crystal, symmetry, method, result
Ti3Al7, C2/m, DFT-r2SCAN, elastic tensor component C44 103 GPa; elastic tensor component C55 80.1 GPa; elastic tensor component C66 92.7 GPa; elastic tensor component C15 6.5 GPa; elastic tensor component C25 -2.8 GPa; elastic tensor component C35 -11.0 GPa
La5Ga4, C2/m, DFT-r2SCAN, elastic tensor component C11 70.0 GPa; elastic tensor component C12 36.0 GPa; elastic tensor component C13 26.7 GPa; elastic tensor component C22 85.2 GPa; elastic tensor component C23 33.1 GPa; elastic tensor component C33 81.1 GPa